Computed values

Task: estimate the r2SCAN+rVV10 result for Rb5PdAuO2 in P4/mmm.
Answer: imaginary part of the interband dielectric function at 0.5 eV 2.1, imaginary part of the interband dielectric function at 0.75 eV 0.82, imaginary part of the interband dielectric function at 1 eV 0.54, imaginary part of the interband dielectric function at 1.25 eV 0.72, imaginary part of the interband dielectric function at 1.5 eV 2.8 and imaginary part of the interband dielectric function at 2 eV 2.5

Task: estimate the r2SCAN result for orthorhombic ordered Rb0.5Li0.5TbS2 in Cmcm.
Answer: magnitude of the Li quadrupole coupling constant 0.075 MHz and highest-frequency Li NQR line 0.038 MHz

Task: estimate the r2SCAN result for the monoclinic La3AlCrS7(10-1) surface in P21 (S termination above S and La).
Answer: shift of the outer S atoms toward the vacuum, relative to the slab midplane -0.21 Å

Task: estimate the r2SCAN result for rhombohedral Li6OCl4 in R-3c.
Answer: formation energy from the elements -2.0 eV atom⁻¹